Simulation summary

In₂MnSnS₄ [I-42m] by HSE06 hybrid DFT -> E_form -0.5 eV/atom